{"formula": "LuB", "sg": "P21/m", "xc": "WC", "density of states within about 0.4 eV of the Fermi level [states/eV per atom]": 0.590}
{"formula": "Hf1 Ta3 V8", "sg": "#156", "case": "bismuth on the tantalum site (next to 4 Ta and 12 V), 11.1% Bi", "xc": "HISS", "density of states within about 0.4 eV of the Fermi level [states/eV per atom]": 0.628}
{"formula": "La1 O6 Sn2", "sg": "#121", "xc": "LDA", "density of states within about 0.4 eV of the Fermi level [states/eV per atom]": 0.691}
{"formula": "In2 N1 P1 Sc4 Y2", "sg": "#139", "xc": "HSE06", "density of states within about 0.4 eV of the Fermi level [states/eV per atom]": 0.425, "shear modulus (Hill average) [GPa]": 59.57, "Young's modulus (Hill average) [GPa]": 145.2, "highest zone-centre vibration of the computed cell [cm⁻¹]": 465.2, "Poisson's ratio (Hill average)": 0.219, "longitudinal speed of sound in a polycrystal [km/s]": 5.878}